Q: What does r2SCAN meta-GGA give for GaNbWO6 [P-1]?
A: The unit cell volume is 391.7 Å³ and the number of atoms in the cell is 36.